Task: estimate the r²SCAN result for Ni substituting for Ti (6-fold site) in Ti4AlN3 (P63/mmc) (12.5% Ni) (remark: doubtful: the result may have an error that comes from the set-up or the analysis).
Answer: mean distance between the dopant and its 6 nearest neighbours 2.196 Å